We ran r2SCAN with HSE06 band edges on P_Si in CuSi2P3 (Cc, #9) (site 4a at 0.48 0.08 0.5, in the growth that favours it most) and found that its formation energy in the +1 charge state with the Fermi level at the valence band maximum is 0.44 eV, its formation energy in the 0 charge state with the Fermi level at the valence band maximum is 1.39 eV and its formation energy in the -1 charge state with the Fermi level at the valence band maximum is 2.51 eV.
We ran r2SCAN with HSE06 band edges on P_Se in palladium(II) selenide (P4_2/mbc, #135) (site 8g at 0.4 0.9 0.25, in the growth that favours it most) (remark: further charges may be stable) and found that its formation energy in the -1 charge state with the Fermi level at the valence band maximum is 1.50 eV.
When As_Dy in dysprosium oxide (Ia-3, #206) (site 8a at 0 0 0, in the growth that favours it most) is calculated with r2SCAN with HSE06 band edges, the formation energy in the +2 charge state with the Fermi level at the valence band maximum is -3.23 eV, the formation energy in the +1 charge state with the Fermi level at the valence band maximum is -0.25 eV, the formation energy in the 0 charge state with the Fermi level at the valence band maximum is 1.64 eV, the formation energy in the -1 charge state with the Fermi level at the valence band maximum is 6.40 eV and the formation energy in the -2 charge state with the Fermi level at the valence band maximum is 10.30 eV.
We ran r2SCAN with HSE06 band edges on B_Si in moganite (silica) (C2/c, #15) (site 8f at 0.17 0.25 0.15, in the growth that favours it most) (remark: further charges may be stable) and found that its formation energy in the 0 charge state with the Fermi level at the valence band maximum is 1.68 eV and its formation energy in the -1 charge state with the Fermi level at the valence band maximum is 4.60 eV.
We ran r2SCAN with HSE06 band edges on Fe_Ga in ordered In0.25Ga0.75N (P-43m, #215) (in equilibrium with the phases into which the crystal would decompose) and found that its formation energy in the 0 charge state with the Fermi level at the valence band maximum is 0.48 eV and its formation energy in the -1 charge state with the Fermi level at the valence band maximum is 3.24 eV.
We ran r2SCAN with HSE06 band edges on Cl on S's site in Ca(SCN)2 (C2/c) (in equilibrium with the phases into which the crystal would decompose) and found that its formation energy in the +1 charge state with the Fermi level at the valence band maximum is 1.14 eV and its formation energy in the -1 charge state with the Fermi level at the valence band maximum is 4.12 eV.
When V_O in ZnMo2O7 (P2_1, #4) (site 2a at 0.25 0.79 0.41, in the growth that favours it most) is calculated with r2SCAN with HSE06 band edges (remark: From another starting structure this defect rearranged the whole cell, so a lower form exists, its energies are upper limits, and its levels may be wrong), the formation energy in the +2 charge state with the Fermi level at the valence band maximum is -3.47 eV, the formation energy in the +1 charge state with the Fermi level at the valence band maximum is -0.61 eV and the formation energy in the 0 charge state with the Fermi level at the valence band maximum is 2.88 eV.
When V_F in Ca5(BO3)3F (Cm, #8) (in the growth that favours it most) is calculated with r2SCAN with HSE06 band edges, the formation energy in the +1 charge state with the Fermi level at the valence band maximum is -2.02 eV, the formation energy in the 0 charge state with the Fermi level at the valence band maximum is 1.43 eV and the formation energy in the -1 charge state with the Fermi level at the valence band maximum is 6.55 eV.
When Li_Mg in Mg2Cd3TeS4 (I-4m2, #119) (in the growth that favours it most) is calculated with r2SCAN+rVV10 with HSE06 band edges, the formation energy in the 0 charge state with the Fermi level at the valence band maximum is 0.77 eV and the formation energy in the -1 charge state with the Fermi level at the valence band maximum is 0.88 eV.
When Mg on Ga's site in Ag2Ga2SeS3 (C2) (in the growth that favours it most) is calculated with r2SCAN with HSE06 band edges, the formation energy in the 0 charge state with the Fermi level at the valence band maximum is 1.33 eV and the formation energy in the -1 charge state with the Fermi level at the valence band maximum is 1.42 eV.
We ran r2SCAN with HSE06 band edges on Hf on Y's site in Y2S3 (Pnma) (site 4c at 0.01 0.25 0.19, in the growth that favours it most) and found that its formation energy in the +1 charge state with the Fermi level at the valence band maximum is -1.35 eV and its formation energy in the 0 charge state with the Fermi level at the valence band maximum is 0.08 eV.
When V_O in MgGe2O5 (P-1, #2) (site 2i at 0.12 0.95 0.25, in the growth that favours it most) is calculated with r2SCAN with HSE06 band edges (remark: further charges may be stable), the formation energy in the +2 charge state with the Fermi level at the valence band maximum is -3.76 eV, the formation energy in the +1 charge state with the Fermi level at the valence band maximum is -0.73 eV, the formation energy in the 0 charge state with the Fermi level at the valence band maximum is 2.12 eV, the formation energy in the -1 charge state with the Fermi level at the valence band maximum is 6.68 eV and the formation energy in the -2 charge state with the Fermi level at the valence band maximum is 11.43 eV.
We ran r2SCAN+rVV10 with HSE06 band edges on Cl on S's site in Ba3ThSe5S2 (Imm2) (in the growth that favours it most) and found that its formation energy in the +1 charge state with the Fermi level at the valence band maximum is 0.17 eV, its formation energy in the 0 charge state with the Fermi level at the valence band maximum is 0.96 eV and its formation energy in the -1 charge state with the Fermi level at the valence band maximum is 1.83 eV.
We ran r2SCAN with HSE06 band edges on La_Ca in petedunnite (CaZnSi2O6) (in the growth that favours it most) (remark: further charges may be stable) and found that its formation energy in the +1 charge state with the Fermi level at the valence band maximum is -2.87 eV and its formation energy in the -1 charge state with the Fermi level at the valence band maximum is 8.34 eV.
We ran r2SCAN with HSE06 band edges on B vacancy in CaGe(BO3)2 (R-3) (in the growth that favours it most) and found that its formation energy in the +2 charge state with the Fermi level at the valence band maximum is 0.69 eV, its formation energy in the +1 charge state with the Fermi level at the valence band maximum is 1.94 eV, its formation energy in the 0 charge state with the Fermi level at the valence band maximum is 5.15 eV, its formation energy in the -1 charge state with the Fermi level at the valence band maximum is 7.81 eV, its formation energy in the -2 charge state with the Fermi level at the valence band maximum is 11.34 eV and its formation energy in the -3 charge state with the Fermi level at the valence band maximum is 15.37 eV.
We ran r2SCAN with HSE06 band edges on Ti_Al in Ba3Al4O9 (P-1, #2) (site 2i at 0.26 0.72 0.43, in the growth that favours it most) (remark: further charges may be stable) and found that its formation energy in the +1 charge state with the Fermi level at the valence band maximum is -3.31 eV and its formation energy in the -1 charge state with the Fermi level at the valence band maximum is 6.59 eV.
When Sb_Ge in LaInGeS4 (P2_1, #4) (in the growth that favours it most) is calculated with r2SCAN+rVV10 with HSE06 band edges, the formation energy in the +1 charge state with the Fermi level at the valence band maximum is 0.77 eV, the formation energy in the 0 charge state with the Fermi level at the valence band maximum is 1.39 eV and the formation energy in the -1 charge state with the Fermi level at the valence band maximum is 2.15 eV.
When N_O in gold(III) oxide (Fdd2, #43) (site 16b at 0.02 0.33 0.13, in equilibrium with the phases into which the crystal would decompose) is calculated with r2SCAN with HSE06 band edges, the formation energy in the 0 charge state with the Fermi level at the valence band maximum is 3.39 eV and the formation energy in the -1 charge state with the Fermi level at the valence band maximum is 5.33 eV.
We ran r2SCAN with HSE06 band edges on W on Sn's site in Cu6SnWSe8 (F-43m) (in the growth that favours it most) (remark: further charges may be stable) and found that its formation energy in the +2 charge state with the Fermi level at the valence band maximum is 0.00 eV, its formation energy in the +1 charge state with the Fermi level at the valence band maximum is 0.54 eV and its formation energy in the 0 charge state with the Fermi level at the valence band maximum is 1.32 eV.
When interstitial O in Ca2TiO4 (Pnma) (in the growth that favours it most) is calculated with r2SCAN with HSE06 band edges, the formation energy in the +1 charge state with the Fermi level at the valence band maximum is 1.40 eV, the formation energy in the 0 charge state with the Fermi level at the valence band maximum is 2.26 eV, the formation energy in the -1 charge state with the Fermi level at the valence band maximum is 4.67 eV and the formation energy in the -2 charge state with the Fermi level at the valence band maximum is 7.61 eV.
When F_O in Ca3SbBO3 (P6_3/mmc, #194) (in the growth that favours it most) is calculated with r2SCAN with HSE06 band edges (remark: further charges may be stable), the formation energy in the +1 charge state with the Fermi level at the valence band maximum is 0.24 eV, the formation energy in the 0 charge state with the Fermi level at the valence band maximum is 2.71 eV and the formation energy in the -1 charge state with the Fermi level at the valence band maximum is 4.99 eV.
When C on As's site in CuAu-ordered GaAlAs2 (P-4m2) (in the growth that favours it most) is calculated with r2SCAN with HSE06 band edges, the formation energy in the 0 charge state with the Fermi level at the valence band maximum is 2.14 eV and the formation energy in the -1 charge state with the Fermi level at the valence band maximum is 2.17 eV.
We ran r2SCAN+rVV10 with HSE06 band edges on V_Bi in YBiSe3 (P2_1/m, #11) (in the growth that favours it most) and found that its formation energy in the +1 charge state with the Fermi level at the valence band maximum is 1.07 eV, its formation energy in the 0 charge state with the Fermi level at the valence band maximum is 2.12 eV, its formation energy in the -1 charge state with the Fermi level at the valence band maximum is 2.36 eV and its formation energy in the -3 charge state with the Fermi level at the valence band maximum is 4.09 eV.
We ran r2SCAN with HSE06 band edges on N_i in Zr2ON2 (P1, #1) (in the growth that favours it most) (remark: further charges may be stable) and found that its formation energy in the +1 charge state with the Fermi level at the valence band maximum is 2.19 eV, its formation energy in the 0 charge state with the Fermi level at the valence band maximum is 3.54 eV and its formation energy in the -1 charge state with the Fermi level at the valence band maximum is 5.04 eV.